Simulation summary

Ba2SrCaCu (space group P4/mmm) by GGA-PBEsol → cell volume 225.3 Å³, number of atoms in the cell 5